Computed values

Crystal; Space group; Theory; Plasma frequency [eV]; Rms Fermi velocity [×10⁵ m/s]; Resistivity times mean free path [×10⁻¹⁶ Ω m²]; Lowest plasma frequency [eV]; Highest plasma frequency [eV]; Resistivity times mean free path along best axis [×10⁻¹⁶ Ω m²]
Sc3Se; I-4; DFT-r2SCAN; 1.59; 1.56; 31.9; 1.17; 2.20; 17.4